Simulation summary

CaAg$_{4}$Ga$_{2}$ [No. 136] / r²SCAN / electric field gradient V$_{zz}$ at Ca: -0.13 ×10²¹ V/m² / asymmetry parameter η of the Ca EFG tensor: 0.94 / size of the Ca NMR quadrupolar coupling C$_{Q}$: 0.126 MHz / highest nuclear quadrupole resonance frequency of calcium: 0.024 MHz / electric field gradient V$_{zz}$ at Ag: -2.60 ×10²¹ V/m² / asymmetry parameter η of the Ag EFG tensor: 0.00
VCuAl$_{2}$ [No. 123] / r²SCAN / electric field gradient V$_{zz}$ at V: 0.90 ×10²¹ V/m² / asymmetry parameter η of the V EFG tensor: 0.00 / size of the V NMR quadrupolar coupling C$_{Q}$: 1.13 MHz / highest nuclear quadrupole resonance frequency of vanadium: 0.243 MHz / electric field gradient V$_{zz}$ at Cu: 4.20 ×10²¹ V/m² / asymmetry parameter η of the Cu EFG tensor: 0.00
BaPd4BiP2 [P4/mmm] / r²SCAN / electric field gradient V$_{zz}$ at Ba: -8.64 ×10²¹ V/m² / asymmetry parameter η of the Ba EFG tensor: 0.00 / size of the Ba NMR quadrupolar coupling C$_{Q}$: 49.3 MHz / highest nuclear quadrupole resonance frequency of barium: 24.6 MHz / electric field gradient V$_{zz}$ at Bi: 7.95 ×10²¹ V/m² / asymmetry parameter η of the Bi EFG tensor: 0.00
SrPdP$_{2}$ [No. 63] / r²SCAN / electric field gradient V$_{zz}$ at Sr: -1.12 ×10²¹ V/m² / asymmetry parameter η of the Sr EFG tensor: 0.52 / size of the Sr NMR quadrupolar coupling C$_{Q}$: 8.25 MHz / highest nuclear quadrupole resonance frequency of strontium: 1.34 MHz
Cs$_{2}$CdSnF$_{6}$ [No. 123] / r²SCAN / electric field gradient V$_{zz}$ at Sn: 6.36 ×10²¹ V/m² / asymmetry parameter η of the Sn EFG tensor: 0.00
Ba$_{2}$VO$_{4}$ [No. 62] / r²SCAN+U / electric field gradient V$_{zz}$ at V: -5.07 ×10²¹ V/m² / asymmetry parameter η of the V EFG tensor: 0.06 / size of the V NMR quadrupolar coupling C$_{Q}$: 6.37 MHz / highest nuclear quadrupole resonance frequency of vanadium: 1.36 MHz
Y$_{2}$Ir$_{5}$AlB$_{2}$ [No. 127] / r²SCAN / electric field gradient V$_{zz}$ at Y: 7.28 ×10²¹ V/m² / asymmetry parameter η of the Y EFG tensor: 0.57 / electric field gradient V$_{zz}$ at Al: 1.48 ×10²¹ V/m² / asymmetry parameter η of the Al EFG tensor: 0.00 / size of the Al NMR quadrupolar coupling C$_{Q}$: 5.26 MHz / highest nuclear quadrupole resonance frequency of aluminum: 1.58 MHz
LaNiP [P63/mmc] / r²SCAN / electric field gradient V$_{zz}$ at La: -6.88 ×10²¹ V/m² / asymmetry parameter η of the La EFG tensor: 0.00 / size of the La NMR quadrupolar coupling C$_{Q}$: 34.3 MHz / highest nuclear quadrupole resonance frequency of lanthanum: 7.34 MHz / electric field gradient V$_{zz}$ at Ni: 8.19 ×10²¹ V/m² / asymmetry parameter η of the Ni EFG tensor: 0.00
La$_{2}$RhPt$_{3}$Ga$_{4}$ [No. 115] / r²SCAN / electric field gradient V$_{zz}$ at La: 4.24 ×10²¹ V/m² / asymmetry parameter η of the La EFG tensor: 0.42 / size of the La NMR quadrupolar coupling C$_{Q}$: 21.1 MHz / highest nuclear quadrupole resonance frequency of lanthanum: 4.44 MHz / electric field gradient V$_{zz}$ at Rh: 3.23 ×10²¹ V/m² / asymmetry parameter η of the Rh EFG tensor: 0.00
Ba2Ag5Sn3 [Ibam] / r²SCAN / electric field gradient V$_{zz}$ at Ba: 3.65 ×10²¹ V/m² / asymmetry parameter η of the Ba EFG tensor: 0.31 / size of the Ba NMR quadrupolar coupling C$_{Q}$: 20.8 MHz / highest nuclear quadrupole resonance frequency of barium: 10.6 MHz
Sr$_{3}$RhSn$_{3}$ [No. 12] / r²SCAN / electric field gradient V$_{zz}$ at Rh: 5.14 ×10²¹ V/m² / asymmetry parameter η of the Rh EFG tensor: 0.44
Tl2SrMgCl6 [R-3] / r²SCAN+rVV10 / electric field gradient V$_{zz}$ at Tl: 4.25 ×10²¹ V/m² / asymmetry parameter η of the Tl EFG tensor: 0.00 / electric field gradient V$_{zz}$ at Sr: 3.28 ×10²¹ V/m² / asymmetry parameter η of the Sr EFG tensor: 0.00 / size of the Sr NMR quadrupolar coupling C$_{Q}$: 24.2 MHz / highest nuclear quadrupole resonance frequency of strontium: 4.03 MHz
LaIrPF [No. 129] / r²SCAN / electric field gradient V$_{zz}$ at F: 1.55 ×10²¹ V/m² / asymmetry parameter η of the F EFG tensor: 0.00
BaCa$_{2}$Ti$_{2}$O$_{7}$ [No. 139] / r²SCAN / electric field gradient V$_{zz}$ at Ba: 5.88 ×10²¹ V/m² / asymmetry parameter η of the Ba EFG tensor: 0.00 / size of the Ba NMR quadrupolar coupling C$_{Q}$: 33.6 MHz / highest nuclear quadrupole resonance frequency of barium: 16.8 MHz / electric field gradient V$_{zz}$ at Ca: -3.85 ×10²¹ V/m² / asymmetry parameter η of the Ca EFG tensor: 0.00
ZrPS [No. 71] / r²SCAN / electric field gradient V$_{zz}$ at Zr: -1.90 ×10²¹ V/m² / asymmetry parameter η of the Zr EFG tensor: 0.32 / size of the Zr NMR quadrupolar coupling C$_{Q}$: 8.07 MHz / highest nuclear quadrupole resonance frequency of zirconium: 2.38 MHz / electric field gradient V$_{zz}$ at P: 7.88 ×10²¹ V/m² / asymmetry parameter η of the P EFG tensor: 0.44
FeTiTaO$_{6}$ [No. 102] / r²SCAN+U / electric field gradient V$_{zz}$ at Fe: -1.50 ×10²¹ V/m² / asymmetry parameter η of the Fe EFG tensor: 0.74 / electric field gradient V$_{zz}$ at Ti: -1.54 ×10²¹ V/m² / asymmetry parameter η of the Ti EFG tensor: 0.92 / size of the Ti NMR quadrupolar coupling C$_{Q}$: 9.21 MHz / highest nuclear quadrupole resonance frequency of titanium: 1.79 MHz